compound  symmetry  theory  result
AcFe2Ge2  #139  r2SCAN  volume of the unit cell (Z = 2) 196.0 Å³
Re5RuB2  #38  PBEsol  volume of the unit cell (Z = 2) 193.8 Å³
Y2Sc6N  #225  SevenNet-0 (machine-learned potential)  volume of the unit cell 857.3 Å³; number of atoms in the cell 36
HgBe4Se2Te3  #160  HSE06  volume of the unit cell (hexagonal axes, Z = 3) 673.7 Å³; volume per atom 22.46 Å³
Li2N3  #12  LDA  volume of the unit cell 170.1 Å³; number of atoms in the cell 20
CuHfF2  #13  r2SCAN  volume of the unit cell (Z = 10) 520.8 Å³
antifluorite rubidium(I) oxide  -  CHGNet 0.3.0 (machine-learned potential)  volume of the unit cell 326.3 Å³; number of atoms in the cell 12
CsBa2Cl5  #140  r2SCAN+rVV10  volume of the unit cell (32 atoms) 1032 Å³